When the La$_{\mathrm{Ca}}$ defect in KCa$_4$(BO$_3$)$_3$ (Ama2, no. 40) (site 4a at 0 0 0.47, in the growth that favours it most) is calculated with r2SCAN with HSE06 band edges (remark: further charges may be stable), the formation energy with Fermi level at valence band top (charge +1) is -3.95 eV.

When ZrNbMo$_{14}$ (Cmmm, no. 65) is calculated with r²SCAN, the colour CIELAB (L*) is 82, the colour CIELAB (a*) is 0.00, the colour CIELAB (b*) is 1 and the colour CIELAB (C*) is 1.

When P42/mnm MgF2(110) on Fm-3m BaO(100) is calculated with r2SCAN+rVV10 with HSE06 band edges, the valence offset (film less substrate) is -5.62 eV and the conduction offset (film less substrate) is 0.787 eV.

We ran r2SCAN + SOC on MgNi$_3$B$_2$ (P6$_4$22, no. 181) (remark: The undoped crystal's own electrons and holes change the coefficient by 10 μV/K or more up to 10²¹ per cm³ at 300 K, up to 10²¹ at 600 K and up to 10²¹ at 900 K, and the second set's often at heavier doping and lower temperature too. Those values hang on the overlap, and on giving electrons and holes the same relaxation time. r2SCAN can close a real gap) and found that its undoped conductivity over relaxation time (a, 300 K) is 48 ×10¹⁸ per Ω m s, its undoped conductivity over relaxation time (a, 600 K) is 62 ×10¹⁸ per Ω m s, its undoped conductivity over relaxation time (a, 900 K) is 77 ×10¹⁸ per Ω m s, its undoped conductivity over relaxation time (c, 300 K) is 100 ×10¹⁸ per Ω m s, its undoped conductivity over relaxation time (c, 600 K) is 110 ×10¹⁸ per Ω m s and its undoped conductivity over relaxation time (c, 900 K) is 110 ×10¹⁸ per Ω m s.